Calculations on CeAgVO₅ in C2/c with DFT (r2SCAN) yield an average partial charge on silver by Bader partitioning of 0.72 e, an average partial charge on cerium by Bader partitioning of 2.46 e, an average partial charge on vanadium by Bader partitioning of 2.27 e and an average partial charge on oxygen by Bader partitioning of -1.09 e.